When Ba3CaLa2Te6 (C2/m) is calculated with r2SCAN+rVV10, the energy above the ground-state hull is 33 meV atom⁻¹, the E_coh is 4.66 eV/atom, the total DOS at the Fermi energy is 0.40 per eV per atom, the bare Sommerfeld coefficient is 11.2 mJ/(mol K²), the crystal density is 5.52 g/cm3 and the ΔH_f (incl. SOC) is -1.953 eV/atom.

We ran r2SCAN meta-GGA on ordered Ba0.5Sr0.5Mg5 (Pmmm) and found that its energy above the ground-state hull is 19 meV atom⁻¹, its E_coh is 1.81 eV/atom, its total DOS at the Fermi energy is 0.56 per eV per atom, its bare Sommerfeld coefficient is 7.86 mJ/(mol K²) and its crystal density is 2.27 g/cm3.